DFT results

PBEsol predicts that AgGaInMg [Cm] has a VRH Poisson's ratio of 0.350, a longitudinal wave speed cL in a polycrystal of 3.651 km s⁻¹, a vt (polycrystal) of 1.752 km s⁻¹ and a θD^el of 214.1 K.

PBEsol gives Pt3Ti5 [Im-3m] a VRH Poisson's ratio of 0.378, a longitudinal wave speed cL in a polycrystal of 4.768 km s⁻¹, a vt (polycrystal) of 2.110 km s⁻¹ and a θD^el of 285.6 K.

PBEsol predicts that gallium fluoride (GaF3) [R-3m] (remark: doubtful: two programs disagree under PBEsol) has a VRH Poisson's ratio of 0.291, a longitudinal wave speed cL in a polycrystal of 7.106 km s⁻¹ and a vt (polycrystal) of 3.856 km s⁻¹.

PBEsol gives N2NbTi [Pmm2] a VRH Poisson's ratio of 0.243, a longitudinal wave speed cL in a polycrystal of 8.906 km s⁻¹, a vt (polycrystal) of 5.188 km s⁻¹ and a θD^el of 792.9 K.

PBEsol gives AsNbRu [F-43m] a VRH Poisson's ratio of 0.342, a longitudinal wave speed cL in a polycrystal of 5.842 km s⁻¹, a vt (polycrystal) of 2.866 km s⁻¹ and a θD^el of 371.8 K.

PBEsol gives rock-salt lanthanum monoselenide a VRH Poisson's ratio of 0.303, a longitudinal wave speed cL in a polycrystal of 4.346 km s⁻¹, a vt (polycrystal) of 2.309 km s⁻¹ and a θD^el of 255.3 K. Experiment gives it a Debye temperature of 231 K (NaCl type, calorimetric, from specific heat at helium temperatures).

PBEsol predicts that TiIr7 [Fm-3m] has a VRH Poisson's ratio of 0.233, a longitudinal wave speed cL in a polycrystal of 5.699 km s⁻¹, a vt (polycrystal) of 3.364 km s⁻¹ and a θD^el of 459.8 K.

r²SCAN predicts that O8Pb6Sn [Fm-3m] has a VRH Poisson's ratio of 0.306, a longitudinal wave speed cL in a polycrystal of 4.093 km s⁻¹, a vt (polycrystal) of 2.163 km s⁻¹ and a θD^el of 274.2 K.

LDA gives CMgY3 [Pm-3m] a VRH Poisson's ratio of 0.257, a longitudinal wave speed cL in a polycrystal of 5.492 km s⁻¹, a vt (polycrystal) of 3.141 km s⁻¹ and a θD^el of 364.2 K.

PBEsol gives GaHfIrRu [F-43m] a VRH Poisson's ratio of 0.297, a longitudinal wave speed cL in a polycrystal of 5.065 km s⁻¹, a vt (polycrystal) of 2.724 km s⁻¹ and a θD^el of 366.7 K.

r²SCAN predicts that BaCdNaSb [F-43m] has a VRH Poisson's ratio of 0.336, a longitudinal wave speed cL in a polycrystal of 2.794 km s⁻¹, a vt (polycrystal) of 1.388 km s⁻¹ and a θD^el of 144.7 K.

LDA gives diamond-cubic Ge [Fd-3m] a VRH Poisson's ratio of 0.222, a longitudinal wave speed cL in a polycrystal of 5.056 km s⁻¹, a vt (polycrystal) of 3.023 km s⁻¹ and a θD^el of 352.1 K. As measured, it has a Poisson's ratio of 0.278 (cubic), a longitudinal speed of sound of 5.18 km/s (293 K), a transverse speed of sound of 3.2 km/s (cubic) and a Debye temperature of 374 K (pure).

PBEsol predicts that F3KPt [Pm-3m] has a VRH Poisson's ratio of 0.431.